* GaAlP2 [P3m1]: GGA-PBEsol cell volume V 81.18 Å³, number of formula units Z 1